Calculations on ZnSiS3 [R-3] with DFT-LDA (remark: doubtful: it relaxed to a cell whose proportions differ from the given one's by over 8%) yield a calculated band gap Eg of 0.98 eV.

Calculations on 1T-niobium(IV) sulfide [P-3m1] with vdW-DF3-opt1 yield a calculated band gap Eg of 0.00 eV. In the lab, NbS2 (phase not stated) shows a band gap of 0 eV (a metal, no gap).

With HSE06 hybrid DFT, we obtain for Mg5Se2Te3 [I-4m2] (uniaxial strain ∥ [001]: +0.8%) a calculated band gap Eg of 3.01 eV.

With HSE06 hybrid DFT, we obtain for Cs2NpO4 [I4/mmm] a calculated band gap Eg of 3.32 eV.

With HSE06 hybrid DFT, we obtain for KNaPdSe2 [Cmc21] a calculated band gap Eg of 1.85 eV.

With r2SCAN meta-GGA, we obtain for V3Fe [P4/mmm] a calculated band gap Eg of 0.00 eV.

Calculations on VCoSi [F-43m] (+1.6% equibiaxial strain in (001)) with HSE06 hybrid DFT yield a calculated band gap Eg of 1.29 eV.

With WC, we obtain for CaAuRuSi2 [I-4m2] a calculated band gap Eg of 0.00 eV.

Calculations on Y6SiSe5 [C2/m] with r2SCAN meta-GGA yield a calculated band gap Eg of 0.00 eV.

Calculations on Hf2TiSe3Te3 [P3m1] (pressure: 1.5 GPa) with HSE06+D3(BJ) yield a calculated band gap Eg of 0.00 eV.

With HSE06 hybrid DFT, we obtain for Ca2TaN3 [Cmc21] a calculated band gap Eg of 4.04 eV.

With HSE06 hybrid DFT, we obtain for LaTe2 [Pma2] a calculated band gap Eg of 0.00 eV.

With HSE06 hybrid DFT, we obtain for MnS5F [P1] a calculated band gap Eg of 0.20 eV.

Calculations on WMn5 [F-43m] with r2SCAN meta-GGA yield a calculated band gap Eg of 0.00 eV.

Calculations on CdO [F-43m] with r2SCAN+rVV10 yield a calculated band gap Eg of 0.00 eV. Experimentally, CdO (Fm-3m) has an optical gap of 2.3 eV.

Calculations on Cu7S4 [Pnma] with HSE06 hybrid DFT yield a calculated band gap Eg of 0.00 eV. In the lab, Cu1.75S (alloy, orthorhombic anilite, Pnma) shows an optical gap of 2.02 eV (direct-gap extrapolation, thermally evaporated film, Tauc plot).